crystal & symmetry & case & method & remark & result \\
\hline
Ca2Mg2Au4AlGa & C222 & -1.5% biaxial strain in the (010) plane & PBEsol & doubtful & electronic density of states near the Fermi level (within about 0.2 eV) 0.408 states/eV per atom \\
orthorhombic In3ZnSr & Cmcm, orthorhombic & - & r2SCAN & - & principal EFG component Vzz at the Sr site 2.08 ×10²¹ V/m²; quadrupole asymmetry parameter for strontium 0.07; magnitude of CQ(Sr) 15.3 MHz; max. NQR freq. (Sr) 2.55 MHz; principal EFG component Vzz at the Zn site -2.52 ×10²¹ V/m²; quadrupole asymmetry parameter for zinc 0.03 \\
ZnSeO3 & Pbca & at 600 K & r2SCAN & - & a-axis phonon thermal conductivity κph 1.8 W/(m·K); b-axis lattice thermal conductivity 1.5 W/(m·K); κ_lat (c axis) 1.0 W/(m·K) \\
orthorhombic TiK2O3 & Cmcm, orthorhombic & F-for-O substitution (FO), reduced coordinates (0.37, 0, 0), position 8e & r²SCAN with HSE06 band edges & - & zero-phonon line energy E_ZPL for capture of a hole by the defect with charge 0 4.26 eV; lattice relaxation energy for hole capture by the 0 charge state 0.56 eV; ⟨ħω⟩ (h⁺ capture, initial q = 0) 79 meV; Huang–Rhys factor (lower bound) for hole capture in the 0 charge state 7.0; classical barrier height Eb for nonradiative h⁺ capture at q = 0 6.16 eV; photoluminescence peak energy for radiative recombination of a valence-band hole with the defect in charge state 0 3.70 eV \\
HfNb2Si2 & P4/mbm & neutral Hf vacancy, Hf-rich & r2SCAN & - & formation energy 3.42 eV \\
cubic InCu4Ho & F-43m, cubic & - & r2SCAN & - & threshold photon energy ħω_ib for interband absorption 0.64 eV; quasi-static Q_LSPR (−ε1/ε2) at 633 nm 0.53; αs (opaque sample) 33 %; daylight transmission at 10 nm thickness 14 %; absorptive part ε2 of the interband dielectric function averaged from 800 to 2500 nm 37 \\
monoclinic VHf2Sr3O9 & C2/m, monoclinic & - & r²SCAN+U & - & n-type DOS effective mass 2.6 m_0; effective DOS Nc (T = 300 K) 1e+20 cm^-3; energy offset of the next same-spin conduction band 0.07 eV; hole eff. mass 5.1 m_0; density of states effective mass of holes 6.2 m_0; effective density of states at the valence band edge at 300 K 3.9e+20 cm^-3 \\
tetragonal SnPd2Hf2 & P4/mbm, tetragonal & - & r2SCAN & - & perceptual lightness L* 79; redness (a*) 0.00; yellowness (b*) 1; C*ab 1 \\
cubic CsAt & Pm-3m, cubic & - & r²SCAN+rVV10 & - & n-type DOS effective mass 0.24 m_0; effective DOS Nc (T = 300 K) 3e+18 cm^-3; CB1–CB2 separation 0.53 eV; hole eff. mass 0.91 m_0; density of states effective mass of holes 2.9 m_0; effective density of states at the valence band edge at 300 K 1.2e+20 cm^-3 \\
wurtzite BP & P63mc, hexagonal & C-for-P substitution (CP), at the allowed chemical potentials that minimize its formation energy & r²SCAN with HSE06 band edges & - & formation energy in the 0 charge state with the Fermi level at the valence band maximum 2.20 eV; formation energy in the -1 charge state with the Fermi level at the valence band maximum 2.28 eV \\
orthorhombic ordered Sr0.25Ba0.75S & Cmmm, orthorhombic & - & mBJ & doubtful & electron effective mass 0.52 m_0 \\
cubic V4HgTe8 & F-43m, cubic & - & r²SCAN+rVV10 & - & V–Te nearest-neighbor distance 2.68 angstrom; Hg–Te nearest-neighbor distance 2.73 angstrom \\
Sc2GeSe & Pmmn & - & HSE06 & - & calculated electronic band gap 0.00 eV \\
tetragonal AmRbSe4 & P4/nbm, tetragonal & - & r²SCAN+rVV10 & - & site-projected magnetic moment of Am 6.12 Bohr magnetons; site-projected magnetic moment of Se -0.06 Bohr magnetons \\
monoclinic ordered La2BiTe0.5Se0.5 & P2/m, monoclinic & - & r²SCAN+rVV10 & - & cell volume per atom 33.6 Å³ per atom \\
hexagonal Al3Ga2IrSc3 & P-62m, hexagonal & - & r2SCAN & - & (ρλ)_max (worst transport axis) 25.8 ×10⁻¹⁶ Ω m² \\
Ag2Al2GeO6 & C2/m & electrons & HSE06+SOC & - & max. power factor/τ (T = 300 K) 3.3 ×10¹⁰ W/(m K² s); max. power factor/τ (T = 600 K) 9.2 ×10¹⁰ W/(m K² s); max. power factor/τ (T = 900 K) 17 ×10¹⁰ W/(m K² s) \\
α-Bi2O5Se & - & Mg-for-Bi substitution (MgBi), on the 4c site with fractional coordinates (0.38, 0.25, 0.47) & HSE06 & - & transition level ε(+1/-1) measured from the VBM 0.64 eV; transition level ε(+1/-1) measured down from the CBM 3.42 eV \\
triclinic VCr2MnO6 & P1, triclinic & - & r²SCAN+U & - & site-projected magnetic moment of Mn 3.98 Bohr magnetons; site-projected magnetic moment of V 0.88 Bohr magnetons \\
Ba2SrPt & Cmmm & - & r²SCAN+rVV10 & elastically unstable & elastic stiffness constant C11 40.5 GPa; elastic stiffness constant C12 8.6 GPa; elastic stiffness constant C13 5.3 GPa; elastic stiffness constant C22 14.5 GPa; elastic stiffness constant C23 3.7 GPa; elastic stiffness constant C33 32.8 GPa \\
LaxBi1−xScO3 (x = 0.5)/BaTixGe1−xO3 (x = 0.25) heterostructure, pseudomorphic on BaTi0.25Ge0.75O3(001) & - & - & a dielectric-dependent hybrid+SOC & this method failed a lab check: barrier for electrons & conduction band discontinuity ΔEc (positive if higher in BaTi0.25Ge0.75O3) -1.660 eV \\
IrSn2 on an InP(001) substrate & - & - & r²SCAN with HSE06 band edges & this method failed its lab check & Schottky barrier height for electrons 0.42 eV; Schottky barrier height for holes 0.92 eV \\
coesite (SiO2) & C2/c, monoclinic & ion: Cu, by: interstitial, directions: 1 & r²SCAN (on a learned potential's structures, which DFT didn't relax again where its forces were small, with any size correction from that potential's own relaxations) & - & migration energy Em of Cu_i along the easiest route 0.29 eV \\
monoclinic Ag(C4H4N2)(NO2) & C2/c, monoclinic & - & r²SCAN+SOC & - & intrinsic Seebeck coefficient at 900 K with DOS scattering -750 μV/K \\
orthorhombic RhCa2O3 & Immm, orthorhombic & - & HSE06 & - & calculated band gap in one spin channel 2.41 eV \\
triclinic VAlO4 & P-1, triclinic & vacancy on the vanadium sublattice (v_V), Wyckoff 2i, at 0.0 0.5 0.76 in direct coordinates & HSE06 & further charges may be stable & transition level ε(-2/-3) measured from the VBM 3.79 eV; transition level ε(-2/-3) measured down from the CBM 0.93 eV \\
Na2LuMoO4(PO4) & Ibca & Zr on Lu's site & r²SCAN with HSE06 band edges & further charges may be stable & zero-phonon line energy E_ZPL for capture of a hole by the defect with charge 0 3.84 eV; lattice relaxation energy for hole capture by the 0 charge state 1.45 eV; ⟨ħω⟩ (h⁺ capture, initial q = 0) 76 meV; Huang–Rhys factor (lower bound) for hole capture in the 0 charge state 19.2; classical barrier height Eb for nonradiative h⁺ capture at q = 0 0.99 eV; photoluminescence peak energy for radiative recombination of a valence-band hole with the defect in charge state 0 2.39 eV \\
hexagonal RhSc2As2 & P63/mmc, hexagonal & - & r2SCAN & - & (ρλ)_max (worst transport axis) 51.4 ×10⁻¹⁶ Ω m² \\
SrMoO4(001) [I41/a] on SrBi2Ta2O9(100) [Cmc21] & - & - & r²SCAN+rVV10 with HSE06 band edges & - & valence band discontinuity ΔEv (positive if higher in SrMoO4) -0.66 eV; conduction band discontinuity ΔEc (positive if higher in SrMoO4) 0.79 eV \\
inverse perovskite Ba3SiO & - & S-for-O substitution (SO), sublattice concentration 1/8 & HSE06 & doubtful: it includes the strain energy of another functional's geometry & substitution energy E_sub 1.44 eV \\
orthorhombic Y3O4Br & Cmcm, orthorhombic & - & r2SCAN & - & effective electron mass in the a direction 0.36 m_0; conduction-band effective mass along c 0.54 m_0; electron effective mass along b 0.70 m_0 \\
monoclinic PtCuCl6 & C2/m, monoclinic & - & r²SCAN+rVV10 shifted to the HSE06 gap & - & n∞ 2.31; optical dielectric constant 5.35; RI at 589 nm 2.64; Δn(λ → ∞) 0.024; Δn at 589 nm 0.353; photon energy hν at the 1 per micron onset of direct absorption 1.67 eV \\